When TiRhPdZn (space group I-4m2, #119) is calculated with r2SCAN meta-GGA, the shear modulus is 76.0 GPa, the Young's modulus is 201 GPa, the Poisson ratio is 0.32, the density is 9.43 g/cm³, the hydrostatic bulk modulus is 192 GPa and the universal anisotropy index is 0.94.
We ran r2SCAN meta-GGA on Rb3NaIrO4 (space group C2/c, #15) and found that its Neel temperature is 12 K, its mean field temperature is 17 K, its Curie Weiss temperature is -17 K, its magnon bandwidth is 3.1 meV, its fastest magnon speed is 2.1 km/s and its slowest magnon speed is 0.95 km/s.